Simulation summary

| Formula | Space group | Theory | C_p(300 K) from r2SCAN [J/(mol K)] |
|---|---|---|---|
| hexagonal NaV3O6 | P63/m | r2SCAN, quasi-harmonic to first order, at constant pressure, with the electrons' part, if any | 199 |